DFT results

Boltzmann equation in PET-OMat, on a structure that the potential relaxed and DFT didn't predicts that Ho2YSbO3 in C2/m (temperature: 300) has a fractional contribution of the wave-like channel to κph at T = 300 K from the BTE using a machine-learning potential (MLP) of 17 %, a proportion of heat-carrying phonon scattering due to 4-phonon interactions at 300 K (Peierls-Boltzmann equation, machine-learning force field) of 19 %, a MLIP-BTE mean free path Λ50 at 50% thermal conductivity accumulation at 300 K of 18.2 nm, an a-axis lattice thermal conductivity at 300 K (BTE, machine-learned potential) of 1.56 W m-1 K-1, a κL along b at 300 K (BTE, MLIP) of 1.99 W m-1 K-1 and a c-axis κ_lat at 300 K from Boltzmann transport with a machine-learned force field of 1.26 W m-1 K-1.
r2SCAN meta-GGA gives Ba2NdAlO5 in P2_1 a maximum electromechanical coupling coefficient k_t² of 3.0 %, a piezoelectric charge coefficient d33 along the direction of its maximum of 10.4 pC/N, a highest longitudinal piezoelectric stress constant of 0.91 C/m2, a largest thin-film transverse piezoelectric coefficient e31,f of 1.19 C/m2, a maximum longitudinal piezoelectric voltage coefficient of 54.1 mV m/N and a max. harvester FoM e31,f²/ε of 5.2 GPa.
r2SCAN+U gives Sr2CoTaO6 in Fm-3m a bulk modulus B of 191 GPa.
HSE06 hybrid DFT gives RbTlS in P3m1 a computed minimum vertical gap between the valence and conduction bands of 2.25 eV.
DFT (PBEsol) gives AgPdO3 in R-3 a volumetric mass density of 7.31 g/cm³ and a total DOS at the Fermi energy of 0.76 per eV per atom.
r2SCAN+rVV10 predicts that Tl2HgI4 in Pbam has a total magnetic moment per atom of 0.00 μB per atom.
PBE+U gives Mn2F5 in C2/c a volumetric mass density of 2.59 g/cm³. Experiment gives Mn2F5 (phase not stated) a density of 3.93 g/cm³ (powder, X-ray density from the cell, X-ray diffraction).
r2SCAN meta-GGA predicts that V7O5 in I4/mmm has a volumetric mass density of 5.83 g/cm³, an E_coh of 5.75 eV per atom and a total DOS at the Fermi energy of 0.40 per eV per atom.